Compound  Space group  Functional  Maximum Pockels coefficient r_max [pm/V]  Largest product of the cubed refractive index and the Pockels coefficient [pm/V]  Highest n³r normalized by the relative permittivity in the field direction [pm/V]
orthorhombic B4GeO7  Pmn2_1, orthorhombic  r²SCAN  4.61  30.0  2.90
CaMg2Al2N4  Cm  r²SCAN  3.42  36.8  2.55